Simulation summary

compound; space group; system; functional; remark; result
Y₃Pd₂Ag₂; Cmmm; -; r2SCAN meta-GGA; -; "energy above the convex hull 88 meV per atom; cohesive energy per atom 4.33 eV/atom; DOS at the Fermi level 0.61 per eV per atom; unrenormalised electronic heat capacity coefficient 10.15 mJ/(mol K²); theoretical density 7.40 g cm⁻³"
Ga₇Te₁₀; R32; -; r2SCAN+rVV10; -; "vibrational contribution to the entropy at 50 K 131 J/(mol K); vibrational contribution to the entropy at 100 K 308 J/(mol K); vibrational contribution to the entropy at 200 K 554 J/(mol K); vibrational contribution to the entropy at 298 K 714 J/(mol K); vibrational contribution to the entropy at 600 K 1005 J/(mol K); vibrational contribution to the entropy at 1000 K 1221 J/(mol K)"
TiVPtS₆; Cm; under biaxial strain of -3% in the (010) plane; PBEsol+DMFT; -; linear specific heat coefficient γ 34.182 mJ/(mol K²)
Sc₃AgAl; Cmcm; -; r2SCAN meta-GGA; -; "energy above the convex hull 48 meV per atom; cohesive energy per atom 3.99 eV/atom; DOS at the Fermi level 0.69 per eV per atom; unrenormalised electronic heat capacity coefficient 8.10 mJ/(mol K²); theoretical density 4.27 g cm⁻³"
Sr₂Cu₂HfS₅; C2/m; -; a learned potential, harmonic, on a structure that the potential relaxed and DFT didn't; -; "MLIP ratio of the top to the bottom of the first phonon gap (1 if gapless) 1; zero-point vibrational energy (ZPVE) from a machine-learning interatomic potential 33.7 meV per atom; S_vib (298 K, MLIP) 334 J/(mol K)"
Ag2RhSiSe5; P21/m; -; PET-MAD, harmonic, on a structure that the potential relaxed and DFT didn't; -; "MLIP ratio of the top to the bottom of the first phonon gap (1 if gapless) 1.07; zero-point vibrational energy (ZPVE) from a machine-learning interatomic potential 29.5 meV per atom; S_vib (298 K, MLIP) 351.9 J/(mol K)"
Cs₂MgU₂Se₆; C2/m; -; r2SCAN+rVV10; -; "energy above the convex hull 18 meV per atom; cohesive energy per atom 4.42 eV/atom; DOS at the Fermi level 0.23 per eV per atom; unrenormalised electronic heat capacity coefficient 5.9 mJ/(mol K²); theoretical density 5.53 g cm⁻³; formation energy per atom including spin-orbit coupling -1.556 eV/atom"
amorphous 39.7Ta₂O₅·29BaO·13La₂O₃·18.3GeO₂; -; -; r2SCAN+rVV10; a learned potential made the glass; "phonon contribution to the entropy at 300 K 2.73 k_B per atom; vibrational zero-point energy 65.7 meV per atom"
amorphous Ta68B32; -; -; r2SCAN meta-GGA; a learned potential made the glass; "DOS at the Fermi level 0.52 per eV per atom; Sommerfeld parameter γ without mass enhancement 1.4 ×10⁻⁴ k_B/K per atom"
α-TiAu; -; -; PBEsol+DMFT; -; linear specific heat coefficient γ 2.932 mJ/(mol K²)
ZnIn₃Sn; P2₁/c; -; r2SCAN meta-GGA; -; "energy above the convex hull 69 meV per atom; cohesive energy per atom 2.32 eV/atom; DOS at the Fermi level 0.40 per eV per atom; unrenormalised electronic heat capacity coefficient 4.75 mJ/(mol K²); theoretical density 7.06 g cm⁻³; formation energy per atom including spin-orbit coupling 0.062 eV/atom"
FeIr₂Pt; I-4m2; -; PBEsol+DMFT; -; linear specific heat coefficient γ 36.284 mJ/(mol K²)
CaFeRuSiP; Imm2; -; PBEsol+DMFT; -; linear specific heat coefficient γ 11.855 mJ/(mol K²)
CeMgPdGe₂; I-4m2; -; r2SCAN meta-GGA; -; "energy above the convex hull 0.0 meV per atom; cohesive energy per atom 4.29 eV/atom; DOS at the Fermi level 0.26 per eV per atom; unrenormalised electronic heat capacity coefficient 3.05 mJ/(mol K²); theoretical density 6.99 g cm⁻³"
RuIr₅; P4/mmm; (110) surface, 7.6 Å thick layer; PBEsol+DMFT; -; linear specific heat coefficient γ 23.370 mJ/(mol K²)
Y₂Ni₄AgGe₃; P-4m2; -; r2SCAN meta-GGA; -; "energy above the convex hull 70 meV per atom; cohesive energy per atom 4.69 eV/atom; DOS at the Fermi level 0.63 per eV per atom; unrenormalised electronic heat capacity coefficient 14.9 mJ/(mol K²); theoretical density 7.57 g cm⁻³"